First-principles data

- Y₂Bi (space group Pnma): r2SCAN+rVV10 net spin moment (with spin-orbit coupling) 1.10 μB per formula unit
- Ti4SnC2 (space group R-3m): r²SCAN net spin moment (with spin-orbit coupling) 0.21 μB per formula unit
- Ca₂PtGa (space group P2₁/m): r²SCAN net spin moment (with spin-orbit coupling) 0.25 μB per formula unit
- MgPd₈Pt₂ (space group C2/m): r²SCAN net spin moment (with spin-orbit coupling) 0.00 μB per formula unit